{"compound": "TiVRhGa", "space_group": "#216", "method": "r²SCAN", "average net Bader charge per Ti atom [e]": 1.26, "average net Bader charge per V atom [e]": 0.61, "average net Bader charge per Rh atom [e]": -1.63, "average net Bader charge per Ga atom [e]": -0.25}
{"compound": "CuInZrS3", "space_group": "Cmcm", "method": "r²SCAN", "average net Bader charge per Cu atom [e]": 0.45, "average net Bader charge per In atom [e]": 0.78, "average net Bader charge per Zr atom [e]": 2.13, "average net Bader charge per S atom [e]": -1.12}
{"compound": "Hg3(PO4)Cl", "space_group": "#198", "method": "r²SCAN", "average net Bader charge per Hg atom [e]": 0.83, "average net Bader charge per P atom [e]": 3.84, "average net Bader charge per O atom [e]": -1.44, "average net Bader charge per Cl atom [e]": -0.57}
{"compound": "Ca4Ru2O9", "space_group": "#14", "method": "r²SCAN", "average net Bader charge per Ca atom [e]": 1.59, "average net Bader charge per Ru atom [e]": 2.11, "average net Bader charge per O atom [e]": -1.18}
{"compound": "PtPb4", "space_group": "P4/nbm", "method": "r²SCAN", "average net Bader charge per Pt atom [e]": -0.99, "average net Bader charge per Pb atom [e]": 0.25}
{"compound": "MgRh5Al6", "space_group": "#71", "method": "r²SCAN", "average net Bader charge per Mg atom [e]": 1.58, "average net Bader charge per Rh atom [e]": -2.53, "average net Bader charge per Al atom [e]": 1.85}
{"compound": "C24H28LiN8S4Sm", "space_group": "#82", "method": "r2SCAN+rVV10", "average net Bader charge per Li atom [e]": 0.92, "average net Bader charge per Sm atom [e]": 2.06, "average net Bader charge per C atom [e]": 0.30, "average net Bader charge per N atom [e]": -1.33, "average net Bader charge per H atom [e]": 0.05, "average net Bader charge per S atom [e]": -0.26}
{"compound": "wurtzite MgTe", "space_group": "P63mc", "method": "r2SCAN+rVV10", "average net Bader charge per Mg atom [e]": 1.61, "average net Bader charge per Te atom [e]": -1.61}
{"compound": "Sc5AsP4", "space_group": "#87", "method": "r²SCAN", "average net Bader charge per Sc atom [e]": 1.71, "average net Bader charge per As atom [e]": -1.62, "average net Bader charge per P atom [e]": -1.73}
{"compound": "Rb2NaGaI4", "space_group": "P2/m", "method": "r2SCAN+rVV10", "average net Bader charge per Rb atom [e]": 0.81, "average net Bader charge per Na atom [e]": 0.88, "average net Bader charge per Ga atom [e]": 0.57, "average net Bader charge per I atom [e]": -0.77}
{"compound": "V2MnB2", "space_group": "P4/mbm", "method": "r²SCAN", "average net Bader charge per V atom [e]": 1.19, "average net Bader charge per Mn atom [e]": -0.03, "average net Bader charge per B atom [e]": -1.17}
{"compound": "YScPdAu", "space_group": "Amm2", "method": "r²SCAN", "average net Bader charge per Y atom [e]": 1.70, "average net Bader charge per Sc atom [e]": 1.60, "average net Bader charge per Pd atom [e]": -1.55, "average net Bader charge per Au atom [e]": -1.75}